Simulation summary

ZnGeP [C2/m] by r2SCAN meta-GGA -> average Bader charge of Zn 0.50 e, average Bader charge of Ge 0.03 e, average Bader charge of P -0.53 e
Ga0.6Hf0.4O1.24N0.31–GaN interface by r2SCAN with hybrid band edges (remark: a learned potential made the glass; this method failed a lab check: barrier for electrons) -> conduction band offset (barrier for electrons) 0.932 eV